Na4RuH6 in R-3c; r²SCAN; vibrational free energy (50 K): 114 meV/atom; vibrational free energy (100 K): 112 meV/atom; vibrational free energy (200 K): 103 meV/atom; vibrational free energy (298 K): 88 meV/atom; vibrational free energy (600 K): 14 meV/atom; vibrational free energy (1000 K): -131 meV/atom
SrZnOS in Cmc2$_{1}$, #36; r²SCAN; vibrational free energy (50 K): 42 meV/atom; vibrational free energy (100 K): 39 meV/atom; vibrational free energy (200 K): 24 meV/atom; vibrational free energy (298 K): -1 meV/atom; vibrational free energy (600 K): -119 meV/atom; vibrational free energy (1000 K): -333 meV/atom
Mn$_{4}$RhS$_{8}$ in C2/m, #12; r²SCAN; vibrational free energy (50 K): 42 meV/atom; vibrational free energy (100 K): 40 meV/atom; vibrational free energy (200 K): 27 meV/atom; vibrational free energy (298 K): 5 meV/atom; vibrational free energy (600 K): -105 meV/atom; vibrational free energy (1000 K): -310 meV/atom
Cs2MnF5 in P4/mmm; r2SCAN+U; vibrational free energy (50 K): 39 meV/atom; vibrational free energy (100 K): 34 meV/atom; vibrational free energy (200 K): 13 meV/atom; vibrational free energy (298 K): -17 meV/atom; vibrational free energy (600 K): -150 meV/atom; vibrational free energy (1000 K): -385 meV/atom
K6MnTe4 in P63mc; r2SCAN+rVV10; vibrational free energy (50 K): 17 meV/atom; vibrational free energy (100 K): 9 meV/atom; vibrational free energy (200 K): -22 meV/atom; vibrational free energy (298 K): -64 meV/atom; vibrational free energy (600 K): -239 meV/atom; vibrational free energy (1000 K): -531 meV/atom
CaRh$_{6}$As$_{4}$ in P$\bar{6}$m2, #187; r²SCAN; vibrational free energy (50 K): 31 meV/atom; vibrational free energy (100 K): 27 meV/atom; vibrational free energy (200 K): 9 meV/atom; vibrational free energy (298 K): -20 meV/atom; vibrational free energy (600 K): -151 meV/atom; vibrational free energy (1000 K): -386 meV/atom
ordered Cd$_{0.5}$Zn$_{0.5}$Se$_{0.5}$S$_{0.5}$ in R3m, #160; r²SCAN; vibrational free energy (50 K): 28 meV/atom; vibrational free energy (100 K): 23 meV/atom; vibrational free energy (200 K): 1 meV/atom; vibrational free energy (298 K): -32 meV/atom; vibrational free energy (600 K): -177 meV/atom; vibrational free energy (1000 K): -429 meV/atom
CdBeTe$_{2}$ in I$\bar{4}$2d, #122; r2SCAN+rVV10; vibrational free energy (50 K): 33 meV/atom; vibrational free energy (100 K): 28 meV/atom; vibrational free energy (200 K): 5 meV/atom; vibrational free energy (298 K): -28 meV/atom; vibrational free energy (600 K): -172 meV/atom; vibrational free energy (1000 K): -420 meV/atom
Ga$_{2}$MoO$_{6}$ in P4$_{2}$/mnm, #136; r²SCAN; vibrational free energy (50 K): 71 meV/atom; vibrational free energy (100 K): 69 meV/atom; vibrational free energy (200 K): 62 meV/atom; vibrational free energy (298 K): 47 meV/atom; vibrational free energy (600 K): -34 meV/atom; vibrational free energy (1000 K): -195 meV/atom
NaBaPdH$_{3}$ in P6$_{3}$/mmc, #194; r²SCAN; vibrational free energy (50 K): 81 meV/atom; vibrational free energy (100 K): 77 meV/atom; vibrational free energy (200 K): 61 meV/atom; vibrational free energy (298 K): 37 meV/atom; vibrational free energy (600 K): -71 meV/atom; vibrational free energy (1000 K): -266 meV/atom
Nd$_{2}$MgRuO$_{6}$ in P2$_{1}$/c, #14; r²SCAN; vibrational free energy (50 K): 61 meV/atom; vibrational free energy (100 K): 60 meV/atom; vibrational free energy (200 K): 50 meV/atom; vibrational free energy (298 K): 33 meV/atom; vibrational free energy (600 K): -57 meV/atom; vibrational free energy (1000 K): -232 meV/atom
shirokshinite (K$_{0.5}$Na$_{0.5}$MgSi$_{2}$O$_{5}$F); r²SCAN; vibrational free energy (50 K): 87 meV/atom; vibrational free energy (100 K): 86 meV/atom; vibrational free energy (200 K): 79 meV/atom; vibrational free energy (298 K): 66 meV/atom; vibrational free energy (600 K): -7 meV/atom; vibrational free energy (1000 K): -155 meV/atom
CaMgIn$_{4}$S$_{8}$ in R3m, #160; r²SCAN; vibrational free energy (50 K): 36 meV/atom; vibrational free energy (100 K): 32 meV/atom; vibrational free energy (200 K): 14 meV/atom; vibrational free energy (298 K): -14 meV/atom; vibrational free energy (600 K): -141 meV/atom; vibrational free energy (1000 K): -370 meV/atom
Mg8Mn3O11 in R-3m; r2SCAN+U; vibrational free energy (50 K): 67 meV/atom; vibrational free energy (100 K): 67 meV/atom; vibrational free energy (200 K): 61 meV/atom; vibrational free energy (298 K): 48 meV/atom; vibrational free energy (600 K): -28 meV/atom; vibrational free energy (1000 K): -184 meV/atom
Ba2Ni(BO3)2 in C2/m; r2SCAN+U; vibrational free energy (50 K): 82 meV/atom; vibrational free energy (100 K): 81 meV/atom; vibrational free energy (200 K): 70 meV/atom; vibrational free energy (298 K): 53 meV/atom; vibrational free energy (600 K): -34 meV/atom; vibrational free energy (1000 K): -201 meV/atom
Ru$_{2}$O$_{5}$ in C2/m, #12; r²SCAN; vibrational free energy (50 K): 74 meV/atom; vibrational free energy (100 K): 73 meV/atom; vibrational free energy (200 K): 66 meV/atom; vibrational free energy (298 K): 52 meV/atom; vibrational free energy (600 K): -24 meV/atom; vibrational free energy (1000 K): -180 meV/atom